Q: What does HSE give for HgTlCl (P4/nmm)?
A: The unit cell volume is 196.0 Å³ and the number of formula units Z is 2.

Q: What does r²SCAN give for SrCaAg2 (Pmma)?
A: The unit cell volume is 234.1 Å³, the number of atoms in the cell is 8 and the volume per atom is 29.26 Å³.

Task: estimate the r²SCAN result for Sc$_2$ZnSi$_3$ (No. 69).
Answer: unit cell volume (Z = 8) 803.0 Å³

Q: What does OFR2 give for δ-AuSn?
A: The unit cell volume (Z = 2) is 90.32 Å³.

Q: What does r²SCAN give for Na$_2$CaP$_4$O$_{12}$ (No. 125)?
A: The unit cell volume (Z = 2) is 460.6 Å³.

Task: estimate the r2SCAN+rVV10 result for Rb$_2$LiAuI$_6$ (No. 139).
Answer: unit cell volume 791.6 Å³, number of formula units Z 2 and volume per atom 39.58 Å³

Task: estimate the r2SCAN+rVV10 result for Tl$_3$TbBi$_2$Se$_6$ (No. 12).
Answer: unit cell volume (Z = 2) 702.2 Å³ and volume per atom 29.26 Å³

Q: What does WC give for MgZnGeSb$_2$ (No. 187)?
A: The unit cell volume is 264.4 Å³, the number of atoms in the cell is 10 and the volume per atom is 26.44 Å³.

Task: estimate the r²SCAN result for ordered Ta$_{0.5}$Nb$_{0.5}$RuSb (No. 6).
Answer: unit cell volume (24 atoms) 467.0 Å³

Task: estimate the r²SCAN result for RhAuBi$_4$ (No. 8).
Answer: unit cell volume 314.9 Å³ and number of atoms in the cell 12

Q: What does GGA-PBEsol give for ordered Hg$_{0.5}$Cd$_{0.5}$Se (No. 122)?
A: The unit cell volume is 457.3 Å³ and the number of atoms in the cell is 16.

Q: What does PBE+U give for RbK2Ni3F9 (P63/mmc)?
A: The unit cell volume is 425.7 Å³ and the number of atoms in the cell is 30.